crystal  case  functional  remark  result
a-Ga40O60  electrons trapped by the film itself, mean over sites  HSE  this method missed its lab check; a learned potential made the glass  vertical level above valence band (charge -2 to -1) 1.72 eV; vertical level below conduction band (charge -2 to -1) 2.03 eV
a-Si33.33O66.67  Mo substitutional on Si (Mo_Si), mean over sites  HSE  this method missed its lab check; a learned potential made the glass; HSE06 spreads holes too much in silica  vertical level above valence band (charge +2 to +1) 2.81 eV; vertical level below conduction band (charge +2 to +1) 4.68 eV; vertical level above valence band (charge +1 to +2) -0.02 eV; vertical level below conduction band (charge +1 to +2) 7.51 eV; vertical level above valence band (charge +1 to 0) 4.61 eV; vertical level below conduction band (charge +1 to 0) 2.88 eV